## P21/c La2SiO5(010) on Fdd2 PtF4(100), fit 3
r2SCAN+rVV10 with HSE06 band edges results
VBO (La2SiO5 − PtF4): 0.521 eV
CBO (La2SiO5 − PtF4): 3.46 eV

## La2GeI2 (0001) (R-3m) covered by K2PdCl6 (111) (Fm-3m)
r2SCAN+rVV10 with HSE06 band edges results
VBO (K2PdCl6 − La2GeI2): -1.71 eV
CBO (K2PdCl6 − La2GeI2): -0.207 eV

## Fm-3m Li2O(111) on Pnma Ca3AsN(110)
r2SCAN+rVV10 with HSE06 band edges results
VBO (Li2O − Ca3AsN): -2.97 eV
CBO (Li2O − Ca3AsN): 2.07 eV

## ZnSnAs2 (100) (I-42d) covered by GaSb (100) (F-43m), fit 3
r2SCAN+rVV10 results
remark: not checked against measurements
VBO (GaSb − ZnSnAs2): 0.29 eV
CBO (GaSb − ZnSnAs2): 0.31 eV

## AgAlS2 (101) (I-42d) covered by PbZrO3 (001) (Pbam)
r2SCAN+rVV10 with HSE06 band edges results
VBO (PbZrO3 − AgAlS2): -1.05 eV
CBO (PbZrO3 − AgAlS2): -0.71 eV

## RbLuS2 (0001) (R-3m) covered by BAs (111)B (F-43m)
r2SCAN+rVV10 with HSE06 band edges results
VBO (BAs − RbLuS2): 0.463 eV
CBO (BAs − RbLuS2): -1.02 eV

## BaS3 (001) (P-421m) covered by LiTa3O8 (010) (C2/c)
r2SCAN+rVV10 with HSE06 band edges results
VBO (LiTa3O8 − BaS3): -2.22 eV
CBO (LiTa3O8 − BaS3): 0.230 eV

## CuI (0001)B (P63mc) covered by Cr2O3 (0001) (R-3c), fit 2
r2SCAN+rVV10 with HSE06 band edges results
VBO (Cr2O3 − CuI): -1.26 eV
CBO (Cr2O3 − CuI): 0.696 eV

## GaAs (100) (F-43m) covered by SrTiO3 (100) (Pm-3m), fit 2
r2SCAN+rVV10 with HSE06 band edges results
VBO (SrTiO3 − GaAs): -2.67 eV
CBO (SrTiO3 − GaAs): -0.643 eV
experiment: the interface of GaAs with SrTiO3: valence band offset = 2.5 eV (GaAs's edge is the higher, film, oxide grown by MBE, XPS), conduction band offset = 0.6 eV (in size, film, MBE oxide, XPS)

## TmOI (001) (P4/nmm) covered by Y2SiO5 (11-1) (C2/c)
r2SCAN+rVV10 with HSE06 band edges results
remark: 4f levels left out
VBO (Y2SiO5 − TmOI): -0.26 eV
CBO (Y2SiO5 − TmOI): 2.28 eV

## HfS3 (001) (P21/m) covered by InAs (110) (F-43m)
r2SCAN+rVV10 with HSE06 band edges results
VBO (InAs − HfS3): 0.64 eV
CBO (InAs − HfS3): -1.01 eV

## HfSiO4 (100) (I41/amd) covered by ScVO4 (100) (I41/amd)
r2SCAN+rVV10 with HSE06 band edges results
VBO (ScVO4 − HfSiO4): 0.10 eV
CBO (ScVO4 − HfSiO4): -3.05 eV

## AgAlS2 (110) (I-42d) covered by AlP (110) (F-43m), fit 2
r2SCAN+rVV10 with HSE06 band edges results
remark: this method missed its lab check
VBO (AlP − AgAlS2): 0.28 eV
CBO (AlP − AgAlS2): -0.65 eV

## DyNiSb (100) (F-43m) covered by NaCl (100) (Fm-3m)
r2SCAN+rVV10 with HSE06 band edges results
remark: 4f levels left out
VBO (NaCl − DyNiSb): -5.06 eV
CBO (NaCl − DyNiSb): 1.19 eV

## ZnSe (110) (F-43m) covered by Bi2O2Se (103) (I4/mmm)
r2SCAN+rVV10 with HSE06 band edges results
VBO (Bi2O2Se − ZnSe): -0.00515 eV
CBO (Bi2O2Se − ZnSe): -1.40 eV

## Al2O3 (0001) (R-3c) covered by AlF3 (0001) (R-3c), fit 2
r2SCAN+rVV10 with HSE06 band edges results
VBO (AlF3 − Al2O3): -4.72 eV
CBO (AlF3 − Al2O3): -2.17 eV